* NpP2BrO8 (P-1): DFT-r2SCAN energy above hull 67 meV/atom, cohesive energy 5.21 eV/atom, density 4.23 g/cm³, formation energy with spin-orbit coupling -2.292 eV/atom
* C$_{22}$H$_{15}$ClN$_{2}$ (P$\bar{1}$): r2SCAN+rVV10 energy above hull 237 meV/atom, cohesive energy 5.36 eV/atom, density 1.42 g/cm³
* (O2)PbF5 (P-1): r2SCAN+rVV10 energy above hull 6 meV/atom, cohesive energy 3.00 eV/atom, density 4.61 g/cm³, formation energy with spin-orbit coupling -1.313 eV/atom
* rubidium calcium rhenium nitride (RbCa$_{2}$ReN$_{4}$) (Pmn2$_{1}$): DFT-r2SCAN energy above hull 0.0 meV/atom, cohesive energy 4.84 eV/atom, density 4.69 g/cm³, formation energy with spin-orbit coupling -0.884 eV/atom